DFT results

Compound	Space group	Case	Functional	Seebeck coefficient calculated with AMSET at 900 K and an electron concentration of 10¹⁹ cm⁻³ [uV/K]	(S²σ)_max (n-type, T = 900 K, AMSET) [μW/(cm K²)]	n-type PF_max at 900 K (AMSET, best axis) [μW/(cm K²)]	Best-to-worst-axis S²σ ratio at 900 K from AMSET, at the electron concentration that maximizes the best-axis S²σ	zT_max (n-type, 900 K, assumed κ_lat)
Y2Bi4O8Te	P4/mmm	temperature: 900, bands: hse06, carriers: electrons, doping: 19	AMSET without the carriers' screening of phonons (r2SCAN's bands fitted to HSE06's, with spin-orbit coupling)	-274	2.6	3.6	5.6	0.20